{"compound": "Sc4Ga2O", "space_group": "I4/mmm, tetragonal", "method": "DFT-r2SCAN", "cell volume V (Z = 2) [Å³]": 260.1, "volume per atom [Å³]": 18.58}
{"compound": "LaOs2Zn2C", "space_group": "P4/mmm, tetragonal", "method": "DFT-r2SCAN", "cell volume [Å³]": 95.55, "number of formula units Z": 1, "volume per atom [Å³]": 15.92}
{"compound": "Co5Mn3Te8", "space_group": "P-4m2, tetragonal", "method": "DFT-r2SCAN", "unit cell volume (Z = 1) [Å³]": 450.4}
{"compound": "La2TiCoO6", "space_group": "Fm-3m, cubic", "method": "DFT-PBEsol", "unit cell volume [Å³]": 454.8, "number of formula units Z": 4, "volume per atom [Å³]": 11.37}
{"compound": "BiCoGaO6", "space_group": "P312, trigonal", "method": "r²SCAN+U+rVV10", "unit cell volume [Å³]": 379.1, "number of atoms in the cell": 36, "volume per atom [Å³]": 10.53}
{"compound": "AuBiOTe", "space_group": "P4/nmm, tetragonal", "method": "MACE-MPA-0 (machine-learned potential)", "cell volume V (8 atoms) [Å³]": 172.9}
{"compound": "Mg6Ga2N", "space_group": "Fm-3m, cubic", "method": "HSE12s", "conventional cell volume [Å³]": 636.6, "number of atoms in the cell": 36}
{"compound": "Na2InRhSe4", "space_group": "P2/m, monoclinic", "method": "DFT-HSE06", "unit cell volume (8 atoms) [Å³]": 177.7, "volume per atom [Å³]": 22.21}
{"compound": "RbCs2K2F5", "space_group": "C2/m", "method": "DFT-HSE06", "cell volume [Å³]": 469.5, "number of atoms in the cell": 20}
{"compound": "As2SSe2", "space_group": "R-3m, rhombohedral", "method": "rev-vdW-DF2", "cell volume V (hexagonal axes, 15 atoms) [Å³]": 334.9}
{"compound": "ZrRuCo2C", "space_group": "P4/mmm", "method": "MACE-MPA-0 (machine-learned potential)", "volume of the unit cell (Z = 1) [Å³]": 60.33, "volume per atom [Å³]": 12.07}
{"compound": "Hf5TaMo4Re2", "space_group": "Amm2, orthorhombic", "method": "DFT-r2SCAN", "cell volume (Z = 2) [Å³]": 441.8}
{"compound": "TiSiC2", "space_group": "P3m1, trigonal", "method": "PET-MAD-S 1.6 (machine-learned potential)", "conventional cell volume [Å³]": 187.3, "number of formula units Z": 4, "volume per atom [Å³]": 11.70}
{"compound": "Sr4SSe3", "space_group": "Pmmm, orthorhombic", "method": "DFT-PBEsol", "unit cell volume [Å³]": 231.6, "number of formula units Z": 1}
{"compound": "VMoN2", "space_group": "P-3m1, trigonal", "method": "MACE-MPA-0 (machine-learned potential)", "unit-cell volume (4 atoms) [Å³]": 38.10, "volume per atom [Å³]": 9.525}
{"compound": "Al2TaNbO8", "space_group": "P2, monoclinic", "method": "DFT-PBEsol", "unit cell volume [Å³]": 120.5, "number of formula units Z": 1}
{"compound": "cubic SrTiO3", "space_group": "Pm-3m", "method": "DFT-r2SCAN", "cell volume (Z = 1) [Å³]": 59.64}
{"compound": "RbAgI2", "space_group": "P-3m1, trigonal", "method": "PET-OMat-S (machine-learned potential)", "cell volume [Å³]": 155.2, "number of atoms in the cell": 4}
{"compound": "Mg6HfZr2In3", "space_group": "C2/m, monoclinic", "method": "SevenNet-0 (machine-learned potential)", "unit cell volume [Å³]": 520.2, "number of atoms in the cell": 24}
{"compound": "In2GaAlSbAs3", "space_group": "Pmm2", "method": "DFT-PBEsol", "unit cell volume [Å³]": 214.1, "number of atoms in the cell": 8, "volume per atom [Å³]": 26.76}
{"compound": "Ca2TiSnO6", "space_group": "Fm-3m, cubic", "method": "MACE-MPA-0+D3(BJ) (machine-learned potential)", "unit cell volume (40 atoms) [Å³]": 494.2}
{"compound": "alpha-MoO3", "space_group": "Pnma, orthorhombic", "method": "r²SCAN+rVV10", "unit cell volume [Å³]": 196.9, "number of formula units Z": 4}
{"compound": "Nd2Al3Si", "space_group": "Pmm2, orthorhombic", "method": "DFT-r2SCAN", "volume of the unit cell [Å³]": 137.2, "number of formula units Z": 1}
{"compound": "PbS3", "space_group": "P-421m", "method": "rev-vdW-DF2", "unit-cell volume (Z = 2) [Å³]": 176.9}